With GGA-PBEsol, we obtain for AgCuGa$_4$ (No. 123) a unit-cell volume (6 atoms) of 103.8 Å³.

Calculations on MgCd$_2$Zn$_2$O$_5$ (No. 160) with PET-MAD-S 1.6 (machine-learned potential) yield a unit cell volume (hexagonal axes) of 403.7 Å³, a number of atoms in the cell of 30 and a volume per atom of 13.46 Å³.

With DFT-LDA, we obtain for Nb3Si2 (P4/mbm) a cell volume V of 155.1 Å³, a number of formula units Z of 2 and a volume per atom of 15.51 Å³.

Calculations on Zr$_3$Nb$_2$WN$_6$ (No. 65) with PET-OMat-S (machine-learned potential) yield a unit-cell volume of 274.8 Å³, a number of atoms in the cell of 24 and a volume per atom of 11.45 Å³.

With GGA-PBEsol, we obtain for Ag$_2$HgPbSe$_4$ (No. 31) a cell volume V of 449.9 Å³ and a number of formula units Z of 2.

With HSE12s, we obtain for Ti6CoPd (Pm-3) a volume of the conventional unit cell of 121.4 Å³, a number of atoms in the cell of 8 and a volume per atom of 15.17 Å³.

Calculations on TiPd$_4$Au$_4$ (No. 139) with r²SCAN yield a unit-cell volume of 288.2 Å³, a number of atoms in the cell of 18 and a volume per atom of 16.01 Å³.

Calculations on Heusler MnCo$_2$Ga (No. 225) with GGA-PBE yield a unit-cell volume (Z = 4) of 186.8 Å³.

With PET-MAD-S 1.6 (machine-learned potential), we obtain for FrLiZnPo2 (I-4m2) a conventional cell volume (10 atoms) of 347.9 Å³.

Calculations on In$_2$Al$_2$AsSb$_3$ (No. 156) with PBEsol+SOC yield a unit cell volume of 241.2 Å³ and a number of atoms in the cell of 8.

Calculations on BaSrAgBi (No. 216) with TM yield a cell volume V (Z = 4) of 538.1 Å³.

With optB88-vdW, we obtain for Hf$_2$Au (No. 139) a volume of the conventional unit cell (Z = 2) of 122.2 Å³ and a volume per atom of 20.37 Å³.

Calculations on TiTaZrAl$_5$ (No. 123) with GGA-PBEsol yield a volume of the conventional unit cell of 132.1 Å³ and a number of atoms in the cell of 8.

With LAK, we obtain for ZnCP$_2$ (No. 166) a cell volume V (hexagonal axes, 12 atoms) of 232.6 Å³.

Calculations on Ga$_7$N$_3$Sb$_4$ (No. 146) with PET-OMat-S (machine-learned potential) yield a unit-cell volume (hexagonal axes, 42 atoms) of 850.0 Å³.

Calculations on CuS2 (Pnnm) with vdW-DF3-opt2 yield a unit cell volume (Z = 2) of 97.92 Å³ and a volume per atom of 16.32 Å³.

With PET-OMat-S (machine-learned potential), we obtain for Au$_4$In$_3$Sn$_3$ (No. 156) a cell volume (Z = 1) of 247.2 Å³ and a volume per atom of 24.72 Å³.

Calculations on Ba$_5$SrC$_{12}$O$_{12}$N$_{12}$ (No. 146) with r2SCAN+rVV10 yield a cell volume V (hexagonal axes) of 1701 Å³ and a number of formula units Z of 3.

Calculations on SnGe$_3$Se$_3$S (No. 38) with HSE yield a unit cell volume (16 atoms) of 372.6 Å³.

Calculations on strontium oxyorthosilicate (No. 215) with MACE-MPA-0+D3(BJ) (machine-learned potential) yield a cell volume V of 143.5 Å³ and a number of atoms in the cell of 9.

Calculations on Sn$_2$Sb$_2$Te$_4$Se (No. 164) with HSE06+D3 yield a unit-cell volume (9 atoms) of 265.2 Å³.

With r2SCAN0, we obtain for MoBr3 (Pmmn) a conventional cell volume (16 atoms) of 511.0 Å³ and a volume per atom of 31.94 Å³.

Calculations on MnCo$_2$In (No. 225) with r²SCAN yield a unit-cell volume of 216.5 Å³ and a number of atoms in the cell of 16.

With GGA-PBEsol, we obtain for CuPt-ordered GaP$_{0.5}$As$_{0.5}$ (No. 160) a volume of the conventional unit cell (hexagonal axes) of 256.2 Å³, a number of atoms in the cell of 12 and a volume per atom of 21.35 Å³.